According to DFT (r2SCAN), BaY2PtO5 (space group P4/mbm) (at 600 K) has a median free path of the heat carriers of 3.2 nm, a median heat-carrier speed of 2.6 km s⁻¹ and a median relaxation time of heat-carrying phonons of 1.7 ps. At the r2SCAN+rVV10 level, Ga$_{5}$BiP$_{4}$ (space group Pca2$_{1}$) shows a crystallographic density D$_{x}$ of 5.24 g/cc, a decomposition energy ΔE$_{d}$ (compound minus competing phases) of 39 meV/atom, an atomisation energy per atom of 3.56 eV atom⁻¹ and a total density of states (TDOS) at E$_{F}$ of 0.06 per eV per atom. At the r2SCAN+rVV10 with independent particles and HSE06's gap, at 589 nm level, MgZnTe$_{2}$ (space group P-4m2) shows an optical birefringence at λ = 589 nm (provided ħω is below the direct bandgap) of 0.015 and a refractive index at 589 nm (for photon energies below the direct gap) of 2.69. According to DFT (r2SCAN), Ba$_{3}$Tm$_{2}$Lu$_{2}$O$_{9}$ (space group R3) has a crystallographic density D$_{x}$ of 7.97 g/cc and a decomposition energy ΔE$_{d}$ (compound minus competing phases) of 1 meV/atom. At the DFT (r2SCAN) level, Ti$_{6}$AlSiC$_{4}$ (space group P-6m2) shows a near-Fermi-level density of states (DOS, window half-width ≈ 0.4 eV) of 0.306 states/eV per atom. At the B3LYP level, BaCaTe2 (space group R3m) shows a computed direct band gap of 3.236 eV. According to rVV10, C10H4Cl4N2O2 (space group C2/c) (at 1.5 GPa) has a computed direct band gap of 2.574 eV. According to DFT (r2SCAN), Fe2Rh4InAl (space group P4/mmm) has an avg. Im ε$_{inter}$ for λ from 800 to 2500 nm of 19. According to DFT (r2SCAN), MnRuRhSi (space group F-43m) has a color coordinate L* of 75, a CIELAB a* of 3, a CIE 1976 b* coordinate of 0.00 and a C* of 3. At the r2SCAN+rVV10 level, CaSc$_{2}$Se$_{4}$ (space group P2/m) (600 K) shows a median heat-carrier speed in the least thermally conductive direction of 1.4 km s⁻¹ and a median τ of heat-carrying phonons along the direction of lowest κ of 6.3 ps. According to DFT (r2SCAN), $\mathrm{V_{Ag}}^{0}$ in BaAg$_{5}$In (space group Pnma) (Wyckoff 4c, x = 0.43, y = 0.25, z = 0.6, silver-rich) has an E$_{f}$ (unrelaxed) of 0.50 eV and a change in net magnetisation of 0.0 Bohr magnetons. At the r2SCAN+rVV10 level, Ba$_{4}$GeSI$_{2}$ (space group P2/m) shows a color coordinate L* of 54, a CIELAB a* of -2, a CIE 1976 b* coordinate of 4 and a C* of 4. At the DFT (r2SCAN) level, Ga$_{3}$Al$_{2}$P$_{2}$Sb$_{3}$ (space group R3m) ([11-20], [1-100] shear strain component = +4.5%) shows a lowest zone-centre optic mode frequency (negative when imaginary) of 37.31 cm^-1. According to DFT-LDA, Ca2PbWO6 (space group C2/m) has a volume of 14 Å3/atom. According to PET-MAD-S 1.6 (machine-learned potential), TaNbCuAl$_{3}$ (space group R3m) (uniaxially strained by +2% along [1-100]) has a lowest zone-centre optic mode frequency (negative when imaginary) of 109.3 cm^-1. At the r2SCAN+rVV10 with HSE06 band edges level, P-4m2 AlInAs2(100) [zincblende (110)] on F-43m AlSb(100) shows a valence band offset (AlInAs$_{2}$ relative to AlSb) of -0.60 eV and a conduction band offset (AlInAs$_{2}$ relative to AlSb) of -0.75 eV.